r2SCAN gives Ga3Co4Fe in P4/mmm an energy above the convex hull of 18 meV atom⁻¹, an E_coh of 4.21 eV atom⁻¹, a density of states at the Fermi level of 0.25 per eV per atom, an unrenormalized Sommerfeld coefficient γ_0 of 4.64 mJ/(mol K²) and a mass density of 8.93 g/cm³.
r2SCAN gives Zr3GeCN in P-3m1 an energy above the convex hull of 95 meV atom⁻¹, an E_coh of 6.78 eV atom⁻¹, a density of states at the Fermi level of 0.32 per eV per atom, an unrenormalized Sommerfeld coefficient γ_0 of 4.50 mJ/(mol K²) and a mass density of 6.89 g/cm³.
r2SCAN predicts that MnCu2S3 in C2/m has an energy above the convex hull of 70 meV atom⁻¹, an E_coh of 3.81 eV atom⁻¹, a density of states at the Fermi level of 0.41 per eV per atom, an unrenormalized Sommerfeld coefficient γ_0 of 5.82 mJ/(mol K²) and a mass density of 4.51 g/cm³.
r2SCAN gives Au3AgCu2 in P4/mmm an energy above the convex hull of 0.0 meV atom⁻¹, an E_coh of 3.55 eV atom⁻¹, a density of states at the Fermi level of 0.27 per eV per atom, an unrenormalized Sommerfeld coefficient γ_0 of 3.78 mJ/(mol K²), a mass density of 14.77 g/cm³ and an E_form (SOC) of -0.072 eV atom⁻¹.
r2SCAN+rVV10 gives ScYC in P21/m an energy above the convex hull of 32 meV atom⁻¹, an E_coh of 5.90 eV atom⁻¹, a density of states at the Fermi level of 0.43 per eV per atom, an unrenormalized Sommerfeld coefficient γ_0 of 3.03 mJ/(mol K²) and a mass density of 3.95 g/cm³.
r2SCAN+rVV10 predicts that BiBeNb in Cmcm has an energy above the convex hull of 8 meV atom⁻¹, an E_coh of 4.57 eV atom⁻¹, a density of states at the Fermi level of 0.34 per eV per atom, an unrenormalized Sommerfeld coefficient γ_0 of 2.43 mJ/(mol K²), a mass density of 8.83 g/cm³ and an E_form (SOC) of -0.154 eV atom⁻¹.
r2SCAN gives Al6Ga2Ca in P4/mmm an energy above the convex hull of 48 meV atom⁻¹, an E_coh of 3.43 eV atom⁻¹, a density of states at the Fermi level of 0.34 per eV per atom, an unrenormalized Sommerfeld coefficient γ_0 of 7.20 mJ/(mol K²) and a mass density of 3.50 g/cm³.
r2SCAN+U predicts that Pu7AsCl12 in R-3 has an energy above the convex hull of 36 meV atom⁻¹, a density of states at the Fermi level of 0.37 per eV per atom, an unrenormalized Sommerfeld coefficient γ_0 of 17.2 mJ/(mol K²), a mass density of 5.51 g/cm³ and a total DOS at the Fermi energy calculated with SOC of 0.73 per eV per atom.
r2SCAN predicts that Au2CaSb in Pmmm has an energy above the convex hull of 95 meV atom⁻¹, an E_coh of 3.47 eV atom⁻¹, a density of states at the Fermi level of 0.21 per eV per atom, an unrenormalized Sommerfeld coefficient γ_0 of 2.00 mJ/(mol K²), a mass density of 9.90 g/cm³ and an E_form (SOC) of -0.596 eV atom⁻¹.
r2SCAN gives Zn12Hf in I4/mmm an energy above the convex hull of 0.0 meV atom⁻¹, an E_coh of 1.95 eV atom⁻¹, a density of states at the Fermi level of 0.24 per eV per atom, an unrenormalized Sommerfeld coefficient γ_0 of 7.3 mJ/(mol K²), a mass density of 8.50 g/cm³ and an E_form (SOC) of -0.105 eV atom⁻¹.
r2SCAN predicts that NbTa4C4 in I4/m has an energy above the convex hull of 11 meV atom⁻¹, an E_coh of 8.34 eV atom⁻¹, a density of states at the Fermi level of 0.33 per eV per atom, an unrenormalized Sommerfeld coefficient γ_0 of 7.11 mJ/(mol K²), a mass density of 13.12 g/cm³ and an E_form (SOC) of -0.700 eV atom⁻¹.
r2SCAN predicts that Ir3CoLa2As4 in P-4m2 has an energy above the convex hull of 39 meV atom⁻¹, an E_coh of 5.41 eV atom⁻¹, a density of states at the Fermi level of 0.44 per eV per atom, an unrenormalized Sommerfeld coefficient γ_0 of 10.4 mJ/(mol K²), a mass density of 10.86 g/cm³ and an E_form (SOC) of -0.855 eV atom⁻¹.
r2SCAN gives ZnCuZr in P63/mmc an energy above the convex hull of 41 meV atom⁻¹, an E_coh of 3.93 eV atom⁻¹, a density of states at the Fermi level of 0.54 per eV per atom, an unrenormalized Sommerfeld coefficient γ_0 of 3.81 mJ/(mol K²) and a mass density of 7.71 g/cm³.
r2SCAN gives Zn3PtSr2Ge4 in P-4m2 an energy above the convex hull of 54 meV atom⁻¹, an E_coh of 3.41 eV atom⁻¹, a density of states at the Fermi level of 0.30 per eV per atom, an unrenormalized Sommerfeld coefficient γ_0 of 7.1 mJ/(mol K²), a mass density of 7.09 g/cm³ and an E_form (SOC) of -0.484 eV atom⁻¹.
r2SCAN gives LaCuIn6 in P4/mmm an energy above the convex hull of 65 meV atom⁻¹, an E_coh of 3.04 eV atom⁻¹, a density of states at the Fermi level of 0.29 per eV per atom, an unrenormalized Sommerfeld coefficient γ_0 of 5.36 mJ/(mol K²) and a mass density of 7.36 g/cm³.
r2SCAN predicts that Ga2Mg3Ba in C2/m has an energy above the convex hull of 9 meV atom⁻¹, an E_coh of 2.46 eV atom⁻¹, a density of states at the Fermi level of 0.43 per eV per atom, an unrenormalized Sommerfeld coefficient γ_0 of 6.12 mJ/(mol K²) and a mass density of 3.78 g/cm³.